1. ZnSnAsP (space group I212121), self-trapped electron: r2SCAN meta-GGA (remark: no self-trapped carrier was found) E_trap 0.00 eV
2. ZnP4 (space group P41212), self-trapped hole: r2SCAN meta-GGA (remark: no self-trapped carrier was found) E_trap 0.00 eV
3. Y2BaSi2O7F2 (space group P-1, no. 2), self-trapped electron polaron: r2SCAN meta-GGA E_trap 0.59 eV, depth of the level below the bottom of the conduction band 1.74 eV, distortion energy E_dist 1.15 eV, hopping barrier 0.35 eV
4. IrBiS (space group P2_13, no. 198), self-trapped hole polaron: r2SCAN meta-GGA (remark: no self-trapped carrier was found) E_trap 0.00 eV